Calculated properties

crystal & symmetry & method & result \\
\hline
Sn3Ta4O13 & R3m & r²SCAN & crystal density 7.18 g cm⁻³; ΔE vs. competing phases 2 meV atom⁻¹; cohesive energy E$_{c}$ 6.50 eV per atom \\
FeTe$_{6}$O$_{13}$ & R$\bar{3}$, no. 148 & r2SCAN+U & crystal density 5.88 g cm⁻³; ΔE vs. competing phases 2 meV atom⁻¹ \\